Simulation summary

Cd3 Mg1 S4 [P3m1] by r²SCAN => cell volume V 197.8 Å³, number of formula units Z 1
Ba4 Pd1 Pt1 Sr6 [Pmmm] by MACE-MPA-0 (machine-learned potential) => cell volume 599.1 Å³, number of atoms in the cell 12
O8 S1 Te1 Zn2 [P-4m2] by SevenNet-l3i5 (machine-learned potential) => volume of the unit cell (12 atoms) 279.9 Å³
GaAlP2 [P3m1] by GFN1-xTB (tight binding) => conventional cell volume 87.72 Å³, number of formula units Z 1, volume per atom 21.93 Å³
Al1 O3 Y1 [R3m] by r²SCAN => conventional cell volume (hexagonal axes, Z = 3) 150.4 Å³, volume per atom 10.03 Å³
H4 Ra4 S1 Te1 [Cmmm] by r²SCAN0 => conventional cell volume (20 atoms) 548.2 Å³
Be1 Ce1 Cs1 S4 [P2_1/m] by r²SCAN+rVV10 => cell volume V (14 atoms) 344.4 Å³
BaSb2O6 [P-31m] by MACE-MPA-0 (machine-learned potential) => volume of the unit cell (9 atoms) 148.0 Å³, volume per atom 16.44 Å³
Ge1 Ni1 [P2_13] by PBEsol => volume of the unit cell (8 atoms) 101.2 Å³
Nb1 Se6 V1 [Pm] by r²SCAN+rVV10 => unit cell volume (8 atoms) 168.2 Å³
SrLu2H8 [P4/mmm] by PBEsol => unit cell volume (11 atoms) 145.6 Å³
Al3 N1 P2 [P-4m2] by HSE06 => volume of the conventional unit cell (12 atoms) 196.5 Å³
Au2 Cu1 Mg8 [C2/m] by r²SCAN => volume of the conventional unit cell (Z = 2) 423.1 Å³
Co1 S8 Ti4 [C2/m] by r²SCAN (remark: doubtful) => unit cell volume 459.2 Å³, number of atoms in the cell 26, volume per atom 17.66 Å³
CaScGeH [P-6m2] by PET-OMAD-S (machine-learned potential) => cell volume (4 atoms) 74.95 Å³
Co3 Pt1 Si4 [R3] by PBEsol => unit cell volume (hexagonal axes, Z = 3) 275.3 Å³, volume per atom 11.47 Å³
N3 Sc1 Y2 [P-3m1] by r²SCANh => unit cell volume (6 atoms) 81.06 Å³, volume per atom 13.51 Å³
Rb3Zr2Cl9 [P63/mmc] by r²SCAN+rVV10 => cell volume V 783.2 Å³, number of atoms in the cell 28
Au2 Cu1 In3 Sn6 [Cm] by PBE => unit cell volume (Z = 2) 637.1 Å³
M-type GdTaO4 [C2/c] by r²SCAN => unit-cell volume (Z = 4) 304.0 Å³
NaAsS2 [Cc] by PET-OMat-S (machine-learned potential) => cell volume V (Z = 4) 397.8 Å³
Cd2 F5 K1 [Immm] by PET-MAD-S 1.6 (machine-learned potential) => unit cell volume (16 atoms) 232.2 Å³
As1 Fe1 O1 Sr1 [P4/nmm] by r²SCAN => unit cell volume 165.5 Å³, number of formula units Z 2
Cu3 Se1 Ta1 Te3 [R3m] by PBEsol => unit cell volume (hexagonal axes, Z = 3) 586.3 Å³